* LiSeAsS (No. 8): GAM conventional cell volume (8 atoms) 184.9 Å³
* Zn4AgAu2 (No. 166): MACE-MPA-0 (machine-learned potential) cell volume (hexagonal axes, 21 atoms) 364.6 Å³
* LaBaTlI6 (No. 149): r2SCAN meta-GGA conventional cell volume 538.2 Å³, number of atoms in the cell 9, volume per atom 59.80 Å³
* nickel monoboride (No. 11): HSE06 hybrid DFT cell volume (4 atoms) 31.33 Å³
* Zr2HfS6 (No. 162): rev-vdW-DF2 volume of the unit cell (9 atoms) 197.3 Å³
* LiSeSbS (No. 6): r2SCANh+SOC unit cell volume (4 atoms) 94.31 Å³, volume per atom 23.58 Å³
* CBr4N2S3 (No. 33): HSE06+D3(BJ) unit cell volume (40 atoms) 931.9 Å³
* IrTa2 (No. 139): DFT (PBEsol) volume of the unit cell (Z = 2) 99.10 Å³, volume per atom 16.52 Å³
* Zr2SrN3 (No. 71): r2SCAN meta-GGA cell volume V (12 atoms) 180.8 Å³, volume per atom 15.07 Å³
* Ag5As2O8 (No. 81): r2SCAN meta-GGA volume of the conventional unit cell (15 atoms) 223.7 Å³
* Ga2Al2SbAs3 (R3m): PET-MAD-S 1.6 (machine-learned potential) unit cell volume (hexagonal axes) 583.3 Å³, number of formula units Z 3
* Sr3Ga2O6 (P21/c): HSEsol conventional cell volume (44 atoms) 734.8 Å³